Computed values

According to r²SCAN, ScTi3Rh4 (P4/mmm) has a cell volume (Z = 1) of 121.6 Å³.
According to r2SCAN+U, KVO(PO4) (P212121) has a cell volume (Z = 4) of 469.1 Å³.
At the MACE-MPA-0 (machine-learned potential) level, Pd3Al (Pm-3m) shows a cell volume of 60.18 Å³ and a number of formula units Z of 1.
At the PBEsol+D3 level, C2H4N4 (Cc) shows a cell volume (Z = 4) of 362.3 Å³.
At the r²SCAN level, ScAu2 (I4/mmm) shows a cell volume of 109.9 Å³ and a number of atoms in the cell of 6.
According to r²SCAN, CdZn7Se2Te6 (Pmm2) has a cell volume (16 atoms) of 444.9 Å³ and a volume per atom of 27.81 Å³.
According to HSE, Co3Pt2Si5 (P4/mmm) has a cell volume (10 atoms) of 118.3 Å³ and a volume per atom of 11.83 Å³.
According to r²SCAN, Fe2ReIn (Cmcm) has a cell volume of 509.1 Å³ and a number of formula units Z of 8.
According to r²SCAN, Hf2Nb2Fe7Rh (R3m) has a cell volume (hexagonal axes, Z = 3) of 516.6 Å³.
According to HSE06+D3, PN2F5 (P1) has a cell volume (8 atoms) of 131.0 Å³.
At the GGA-PBE level, W2CuAl5 (P4/mmm) shows a cell volume of 118.0 Å³ and a number of atoms in the cell of 8.
According to MACE-MPA-0 (machine-learned potential), Ti2CoN2 (I4/mmm) has a cell volume (Z = 2) of 100.8 Å³ and a volume per atom of 10.08 Å³.
According to GGA-PBE, CdHgSe2 (R3m) has a cell volume (hexagonal axes) of 366.5 Å³ and a number of atoms in the cell of 12.
According to HSE, defect chalcopyrite Hg2GeSe4 (I-4) has a cell volume of 383.7 Å³, a number of formula units Z of 2 and a volume per atom of 27.41 Å³.
At the r²SCAN level, TaNi7 (P-6m2) shows a cell volume (Z = 1) of 90.08 Å³ and a volume per atom of 11.26 Å³.
At the r2SCAN+rVV10 level, C16H20Cl2CuN8O6 (P-1) shows a cell volume (53 atoms) of 485.5 Å³ and a volume per atom of 9.160 Å³.